Computed values

[MS2] gallium aluminum phosphide Ga2AlP3 [I-4m2, tetragonal] (remark: doubtful): me* = 0.35 m_0
[r2SCAN] Ti2Ga3 [P4/m]: magnetization M = 0.00 Bohr magnetons per atom
[r2SCAN] sodium copper oxide Na5Cu3O6 [C2, monoclinic]: ρ = 3.51 g/cm3, energy relative to competing phases = 43 meV atom⁻¹, cohesive energy per atom = 3.62 eV per atom
[PBEsol] ordered Al0.75In0.25P [P-43m, cubic]: volume = 21.6 Å3/atom
[mBJ] M'-type yttrium tantalate: directionally averaged hole effective mass (harmonic mean) = 2.250 m_0
[optB86b-vdW] TmO(OH) [Pmn2_1, orthorhombic]: ρ = 7.63 g/cm3, energy relative to competing phases = 34 meV atom⁻¹
[PBE] D019 MoIr3: near-Fermi-level density of states (DOS, window half-width ≈ 0.2 eV) = 0.587 states/eV per atom
[PBEsol] titanium niobium nitride TiNbN2 [P-6m2, hexagonal]: frequency of the lowest Γ-point optical mode (negative values denote imaginary frequencies) = 202.3 1/cm, phonon contribution to the basal-plane electrical resistivity at 300 K = 27.88 micro-ohm cm, ρc (phonon-limited, 300 K) = 56.98 micro-ohm cm, λep = 0.419, electron mean free path λ (300 K) = 4.179 nm